First-principles data

NaVI4 (space group P-1) by r²SCAN+U+rVV10 → in-plane effective electron mass m*_e,∥ 4.6 m₀, conduction-band density-of-states effective mass 3.9 m₀, 300 K effective density of conduction-band states N_C 1.9e+20 cm^-3, energy separation to the next conduction band of the same spin 0.86 eV, energy of the opposite-spin conduction band minimum above the CBM 1.46 eV, hole eff. mass 1.2 m₀